Simulation summary

Task: estimate the r2SCAN result for SrMg2O3 (space group Immm) (T/K = 300).
Answer: lattice thermal conductivity (κl) along [100] 10 W/m·K, lattice thermal conductivity along [010] 14 W/m·K and lattice part of the thermal conductivity along c 9.4 W/m·K

Q: What does r2SCAN give for Sr2SnO2S2 (space group C2/m) (T/K = 300)?
A: The lattice contribution to the thermal conductivity is 3.7 W/m·K, the isotopically pure lattice thermal conductivity is 3.7 W/m·K, the lattice thermal conductivity including grain-boundary scattering (100 nm grains) is 2.5 W/m·K, the thermal diffusivity due to phonons is 2.0 mm²/s, the ρc_v is 1.82 MJ/(m³ K) and the Cv-weighted anharmonic phonon linewidth as % of frequency is 3.1.

Q: What does r2SCAN give for CaPdF6 (space group R-3) (T/K = 300)?
A: The lattice contribution to the thermal conductivity is 1.8 W/m·K, the isotopically pure lattice thermal conductivity is 1.8 W/m·K, the lattice thermal conductivity including grain-boundary scattering (100 nm grains) is 1.5 W/m·K, the thermal diffusivity due to phonons is 0.76 mm²/s, the ρc_v is 2.40 MJ/(m³ K) and the Cv-weighted anharmonic phonon linewidth as % of frequency is 6.0.

Task: estimate the r2SCAN+rVV10 result for kesterite Ag2ZnSnTe4 (T/K = 300).
Answer: lattice contribution to the thermal conductivity 1.5 W/m·K, isotopically pure lattice thermal conductivity 1.5 W/m·K, lattice thermal conductivity including grain-boundary scattering (100 nm grains) 0.86 W/m·K, thermal diffusivity due to phonons 1.1 mm²/s, ρc_v 1.28 MJ/(m³ K) and Cv-weighted anharmonic phonon linewidth as % of frequency 4.3

Q: What does r2SCAN give for Ca4RuO6 (space group R-3c) (T/K = 600)?
A: The lattice contribution to the thermal conductivity is 2.8 W/m·K, the isotopically pure lattice thermal conductivity is 2.8 W/m·K, the lattice thermal conductivity including grain-boundary scattering (100 nm grains) is 2.5 W/m·K, the thermal diffusivity due to phonons is 0.91 mm²/s, the ρc_v is 3.08 MJ/(m³ K) and the Cv-weighted anharmonic phonon linewidth as % of frequency is 4.9.